Calculated properties

Crystal	Space group	Theory	Result
Rb3K3Te4Se2	P-62m	r2SCAN+rVV10	per-atom electron population of the occupied Te(5p) states 4.8; barycentre of the filled part of the Te 5p band referenced to the valence band edge E_v -1.54 eV; per-atom electron population of the occupied Se(4p) states 4.8; barycentre of the filled part of the Se 4p band referenced to the valence band edge E_v -2.00 eV
V2RuN	P6_3/mmc, #194	r²SCAN	atomic volume 11.1 Å³ per atom